{"formula": "ScMg2TiCu4", "sg": "P4/mmm", "xc": "r2SCAN", "electrons per atom (filled shells, Sc 3d)": 2.1, "band centre from the Fermi level (filled shells, Sc 3d) [eV]": -1.81, "electrons per atom (filled shells, Ti 3d)": 3.2, "band centre from the Fermi level (filled shells, Ti 3d) [eV]": -1.61, "electrons per atom (filled shells, Cu 3d)": 9.7, "band centre from the Fermi level (filled shells, Cu 3d) [eV]": -3.28}
{"formula": "Ti4Ta2C3Sb3", "sg": "C2/c", "xc": "r2SCAN", "mean Bader charge (Ti) [e]": 1.49, "mean Bader charge (Ta) [e]": 1.46, "mean Bader charge (C) [e]": -2.05, "mean Bader charge (Sb) [e]": -0.91}
{"formula": "HfH2/ZnO(0001) stack", "xc": "r²SCAN with HSE06 band edges", "remark": "this method failed its lab check", "electron barrier [eV]": -0.36, "hole barrier [eV]": 2.86}
{"formula": "MgGa5O8", "sg": "F-43m", "xc": "r2SCAN", "wavelength (dip in reflectance) [nm]": 520, "reflectance (dip in reflectance) [%]": 2}
{"formula": "PtNi4", "sg": "I4/m", "case": "neutral vacant Ni site, 30-atom simulation cell, Ni-rich chemical potentials", "xc": "PBEsol", "formation energy [eV]": 1.49}
{"formula": "Ag(100)/AgInTe2(001)", "xc": "r²SCAN+rVV10 with HSE06 band edges", "remark": "this method failed a lab check: a barrier's change between two metals on one substrate", "electron barrier [eV]": 0.557, "hole barrier [eV]": 0.240}
{"formula": "Ir2NiCu2Al5", "sg": "Cm", "case": "-3% isotropic strain within the (010) plane", "xc": "r2SCAN", "density of states within about 0.2 eV of the Fermi level [states/eV per atom]": 0.358, "energy relative to the unstrained cell [meV/atom]": 26.01, "mean in-plane stress, positive in tension [GPa]": -10.50}
{"formula": "chromium dioxide", "sg": "R3m", "xc": "r²SCAN+D3(BJ)", "lowest optical phonon at the zone centre (negative if imaginary) [cm⁻¹]": 481.9}
{"formula": "VNi6Ga", "sg": "P4/mmm", "xc": "r2SCAN", "mean interband ε2 from 800 to 2500 nm": 67}
{"formula": "C2I4O2Pt2", "sg": "C2/c", "case": "-1.6% isotropic strain within the (010) plane", "xc": "r²SCAN+D3(BJ)", "lattice constant a [Å]": 10.49, "lattice constant b [Å]": 9.145, "lattice constant c [Å]": 12.82, "density [g/cm³]": 5.550, "mean distance to the nearest neighbour [Å]": 1.879, "shortest distance from O to its first shell of neighbours [Å]": 1.137}
{"formula": "MgBe3Se4", "sg": "P-43m", "case": "temperature: 300, mass of: Mg, mass: 65.4", "xc": "Boltzmann equation in r²SCAN+rVV10, with Mg's mass set to 65.4", "mean lattice thermal conductivity at 300 K by the Boltzmann equation in r2SCAN, with one element's mass changed [W/(m K)]": 20.28, "lattice thermal conductivity in its best direction at 300 K by the Boltzmann equation in r2SCAN, with one element's mass changed [W/(m K)]": 20.28, "lattice thermal conductivity in its worst direction at 300 K by the Boltzmann equation in r2SCAN, with one element's mass changed [W/(m K)]": 20.28, "ratio of the best direction's lattice thermal conductivity to the worst's at 300 K by the Boltzmann equation in r2SCAN, with one element's mass changed": 1.00, "mean lattice thermal conductivity with one isotope of each element at 300 K by the Boltzmann equation in r2SCAN, with one element's mass changed [W/(m K)]": 21.93, "mean width of the phonons, as a share of their frequency, at 300 K by the Boltzmann equation in r2SCAN, with one element's mass changed [%]": 0.69}
{"formula": "Cu3GeO2(PO4)2", "sg": "P2_1/m", "xc": "r²SCAN shifted to the HSE06 gap", "refractive index at long wavelengths": 1.79, "electronic permittivity": 3.20, "refractive index at 589 nm": 1.83, "birefringence at long wavelengths": 0.100, "birefringence at 589 nm": 0.116, "Abbe number": 29}